Computed values

Task: estimate the HSEsol result for AlFe2Zr (Immm) (remark: doubtful: the cells may be in different spin or electronic states, so their differences needn't come from the stated change).
Answer: electronic DOS in a window of about ±0.4 eV centered on the Fermi energy 0.449 states/eV per atom, spin polarisation near the Fermi level -51.93 % and maximum local spin moment 3.176 μB

Q: What does r²SCAN give for Rh6MnTa (P4/mmm)?
A: The electronic DOS in a window of about ±0.4 eV centered on the Fermi energy is 0.889 states/eV per atom, the spin polarisation near the Fermi level is 13.68 % and the maximum local spin moment is 3.939 μB.

Task: estimate the PBEsol result for a neutral In-on-Sn antisite in Sn2InNi8 (Immm) (33 atoms/cell).
Answer: electronic DOS in a window of about ±0.4 eV centered on the Fermi energy 0.983 states/eV per atom

Q: What does PBEsol give for In substituting for Bi in Ti6ZnBi (Pm-3) (1 in 4)?
A: The electronic DOS in a window of about ±0.4 eV centered on the Fermi energy is 1.349 states/eV per atom.

Q: What does PBEsol give for MnCrP2 (Pmn21)?
A: The electronic DOS in a window of about ±0.4 eV centered on the Fermi energy is 0.910 states/eV per atom, the spin polarisation near the Fermi level is 6.82 % and the maximum local spin moment is 0.653 μB.

Task: estimate the r²SCAN+D3(BJ)+SOC result for YSiGe (P6/mmm) (superlattice with a 2 + 2 repeat).
Answer: electronic DOS in a window of about ±0.4 eV centered on the Fermi energy 0.487 states/eV per atom

Q: What does PBEsol give for a neutral Y-on-Bi antisite (site 2 of 4) in Bi8Rh3Y4 (P-4m2) (30 atoms/cell) (remark: doubtful)?
A: The electronic DOS in a window of about ±0.4 eV centered on the Fermi energy is 0.680 states/eV per atom.

Q: What does PBEsol give for BiCuTe (C2/c) (with the lattice vectors of AuBiTe) (remark: doubtful: it relaxed to a cell whose proportions differ from the given one's by over 8%)?
A: The electronic DOS in a window of about ±0.4 eV centered on the Fermi energy is 0.370 states/eV per atom.

Q: What does PBEsol give for InNb15 (Pm-3m) (shear strain of +3% between the [001] and [110] directions)?
A: The electronic DOS in a window of about ±0.4 eV centered on the Fermi energy is 1.087 states/eV per atom, the E_strain is 1.400 meV atom⁻¹ and the shear stress is 0.869 GPa.

Task: estimate the AM05 result for SnYBa2O6 (Fm-3m).
Answer: electronic DOS in a window of about ±0.4 eV centered on the Fermi energy 0.779 states/eV per atom

Q: What does PBEsol give for RhRu5 (C2/m) ((001)-plane biaxial strain: -1.2%)?
A: The electronic DOS in a window of about ±0.4 eV centered on the Fermi energy is 0.845 states/eV per atom, the E_strain is 8.043 meV atom⁻¹ and the mean in-plane stress σ∥ (positive = tensile) is -8.309 GPa.

Task: estimate the r²SCAN result for CoRuIrMgC (Pmm2) (superlattice with a 2 + 2 repeat).
Answer: electronic DOS in a window of about ±0.4 eV centered on the Fermi energy 0.649 states/eV per atom

Q: What does optB88-vdW give for Nb7Ti (I4/mmm)?
A: The electronic DOS in a window of about ±0.4 eV centered on the Fermi energy is 1.509 states/eV per atom.

Task: estimate the PBEsol result for a Sn dopant on an Al site (5-fold site) in ordered BaIn2.5Al1.5 (C222) (1/9 substitution).
Answer: electronic DOS in a window of about ±0.4 eV centered on the Fermi energy 0.319 states/eV per atom

Task: estimate the PBEsol result for a Ge dopant on an Al site (site 3 of 5) in Al7MgSr2 (P-4m2) (1/28 substitution).
Answer: electronic DOS in a window of about ±0.4 eV centered on the Fermi energy 0.284 states/eV per atom

Task: estimate the PBEsol result for Cu5Pt4Co3 (P3m1) (uniaxially strained by +1.5% along [11-20]).
Answer: electronic DOS in a window of about ±0.4 eV centered on the Fermi energy 0.760 states/eV per atom, spin polarisation near the Fermi level -33.27 %, maximum local spin moment 1.836 μB, E_strain 2.424 meV atom⁻¹ and uniaxial stress (tension positive) 3.905 GPa